Interstitial S in Cd4Te3S (Pmn21) was studied in r2SCAN+rVV10 with HSE06 band edges (remark: further charges may be stable), where its transition level above valence band (0/-2) equals 1.55 eV and its transition level below conduction band (0/-2) equals 0.09 eV.

Within DFT (r2SCAN), RbZn2(SeO3)2(OH) (P-1) is found to have an energy above hull of 0.0 meV/atom, a cohesive energy of 3.71 eV/atom and a density of 4.10 g/cm³.

Within DFT (r2SCAN), Ca2Ni4SnSb3 (P-4m2) is found to have an interband ε2 (3 eV) of 8.7 and an interband ε2 (5 eV) of 7.1.

Sn–As–Sb–Se glass (15 at.% Sn, 50 at.% As, 5 at.% Sb and 30 at.% Se) was studied in r2SCAN+rVV10 (remark: a learned potential made the glass), where its density equals 5.18 g/cm³.

Within DFT (r2SCAN), Zn2Sn3O8 (C2/m) is found to have an energy above hull of 107 meV/atom, a cohesive energy of 4.42 eV/atom, a density of 6.35 g/cm³ and a formation energy with spin-orbit coupling of -1.685 eV/atom.

Within SevenNet-0 (machine-learned potential), Pt2FeCo (Imm2) is found to have an energy of formation of -0.11 eV/atom.

Within r2SCAN+rVV10 with HSE06 band edges, a F substitutional on Se in kesterite AgCuZnSnSe4 is found to have a transition level above valence band (+1/-1) of 0.47 eV and a transition level below conduction band (+1/-1) of 0.32 eV.

Within hybrid DFT (HSE06), CsP15 (P-1) is found to have a computed band gap of 2.01 eV.

Within DFT (r2SCAN), AgMnCrS4 (Imma) is found to have a rms displacement along one axis at 0 K (Ag) of 0.044 Å, a rms displacement along one axis at 0 K (Mn) of 0.042 Å, a rms displacement along one axis at 0 K (Cr) of 0.043 Å and a rms displacement along one axis at 0 K (S) of 0.049 Å.

Within r2SCAN+rVV10, Al(111) on an Er(0001) substrate is found to have a work of separation of 2.68 J/m², a shortest distance across of 2.87 Å and a contact potential of 0.728 eV.

TaPtAl (F-43m) was studied in HSE06+SOC, where its undoped Seebeck coefficient (600 K) equals -179 μV/K and its undoped Seebeck coefficient (900 K) equals -118 μV/K.

Ba5Re3O15Cl (P6_3cm) was studied in DFT (r2SCAN), where its electronic permittivity equals 3.58, its ionic permittivity equals 8.04, its refractive index equals 1.89, its birefringence equals 0.061, its reflectance below the gap equals 0.095 and its electronic polarisability equals 44.9 Å³ per formula unit.

Within DFT (r2SCAN), BaRu2O6 (Pbam) is found to have a gap slope with pressure of -4.8 meV/GPa, a computed gap slope with log volume of 0.66 eV, a computed least direct gap slope with log volume of 0.57 eV, a log moment slope with log volume of 0.28 and a hydrostatic bulk modulus of 137 GPa.

Within r2SCAN+rVV10, ordered Mg0.5Zn0.5Se (P-4m2) is found to have a mean Bader charge (Mg) of 1.64 e, a mean Bader charge (Zn) of 0.84 e and a mean Bader charge (Se) of -1.24 e.

ScRhCl6 (C2) was studied in r2SCAN+rVV10, where its energy above hull equals 17 meV/atom, its cohesive energy equals 3.95 eV/atom and its density equals 3.20 g/cm³.

Within DFT (r2SCAN), YAlWO6 (P-31c) is found to have an elastic constant (C11) of 330 GPa, an elastic constant (C12) of 140 GPa, an elastic constant (C13) of 108 GPa, an elastic constant (C33) of 213 GPa, an elastic constant (C44) of 80.7 GPa and an elastic constant (C15) of 30.1 GPa.

N-type conduction in pyrochlore yttrium digermanate was studied in HSE06+SOC, where its Seebeck coefficient at 300 K (doping 1e+18 per cm³) equals -353 μV/K, its Seebeck coefficient at 300 K (doping 1e+19 per cm³) equals -168 μV/K and its Seebeck coefficient at 300 K (doping 1e+20 per cm³) equals -48 μV/K.

Li2FeTeO6 (P1) was studied in r2SCAN+U, where its sizes of spin moments (with spin-orbit coupling, Fe) equals 3.45 μB.

Within r2SCAN+rVV10, InGaS (P-3m1) is found to have an energy of formation of -0.51 eV/atom.

Tl3Er3PaS8 (R-3m) was studied in r2SCAN+rVV10 shifted to the HSE06 gap (remark: 4f levels left out), where its computed onset above band gap equals 0.18 eV, its onset of direct absorption at 10 per μm equals 4.48 eV, its direct absorption at 589 nm equals 1.5 per μm and its efficiency of an ideal solar cell 0.5 μm thick by direct absorption equals 18.1 %.

Cs2NaUBr6 (Fm-3m) was studied in r2SCAN+U, where its energy above hull equals 2 meV/atom and its density equals 4.33 g/cm³.

TiPtCu4 (F-43m) was studied in DFT (r2SCAN), where its energy of formation equals -0.30 eV/atom.

LiPbMoF6 (P-31c) was studied in r2SCAN+U, where its electron density of states mass equals 1.6 m_e, its effective density of conduction states at 300 K equals 5.3e+19 per cm³, its distance to the next conduction band of its spin equals 0.32 eV, its distance to the conduction bottom of the other spin equals 0.22 eV, its hole mass equals 2.8 m_e and its hole density of states mass equals 2.7 m_e.

Within DFT (LDA), the (100) facet of Mg2HgS3 (Fdd2) is found to have a surface energy of 0.59 J/m2.